Simulation summary

* Tl2YCuSe3 [R3m], element: Cu: PET-OMAD, harmonic (on a structure that the potential relaxed and DFT didn't) edge ratio ν_high/ν_low of the lowest-lying vibrational band gap predicted by an ML potential (1 for a gapless spectrum) 1, MLIP zero-point energy E_ZPE 18.9 meV per atom, vibrational entropy at 298 K by a learned potential 336.0 J/(mol K), harmonic heat capacity at 298 K by a learned potential 170.1 J/(mol K), Cu phonon band center (MLIP) 117 cm^-1, 1D u_rms (Cu, 298 K, ML potential) 0.146 Å
* A15 Zr3Au [Pm-3n]: DFT (PBEsol) lowest optical-branch frequency at the BZ center (negative for an imaginary mode) 88.88 cm^-1, linear CTE α_avg (300 K) 8.743 ×10⁻⁶ K⁻¹, average Grüneisen parameter at 300 K 1.672, constant-pressure heat capacity at 300 K 100.28 J/(mol K), S at 298.15 K 156.68 J/(mol K)
* Li5BC2 [C2/m]: a learned potential, harmonic, at constant volume, on a structure that the potential relaxed and DFT didn't harmonic heat capacity at 298 K by a learned potential 139.2 J/(mol K)
* La6B2N7 [C2/m]: a learned potential, harmonic, at constant volume, on a structure that the potential relaxed and DFT didn't harmonic heat capacity at 298 K by a learned potential 292 J/(mol K)
* ScGeH [Cmcm], element: H: a learned potential, harmonic, at constant volume, on a structure that the potential relaxed and DFT didn't harmonic heat capacity at 298 K by a learned potential 52.8 J/(mol K)
* cubic dicalcium germanide (Ca2Ge): PET-OMAD-S (machine-learned potential) linear CTE α_avg (300 K) 19.31 ×10⁻⁶ K⁻¹, average Grüneisen parameter at 300 K 1.597, constant-pressure heat capacity at 300 K 73.89 J/(mol K), S at 298.15 K 110.49 J/(mol K)
* Pt2Al3 [P-3m1]: PBEsol, harmonic PBEsol first phonon gap edge ratio (upper/lower, 1 if gapless) 1.06, E_ZPE from PBEsol phonons 39.0 meV per atom, vibrational entropy at 298 K (PBEsol) 147.0 J/(mol K)
* chalcopyrite GaAlP2: DFT (PBEsol) lowest optical-branch frequency at the BZ center (negative for an imaginary mode) 109.0 cm^-1, linear CTE α_avg (300 K) 3.520 ×10⁻⁶ K⁻¹, average Grüneisen parameter at 300 K 0.522, constant-pressure heat capacity at 300 K 85.04 J/(mol K), S at 298.15 K 95.88 J/(mol K)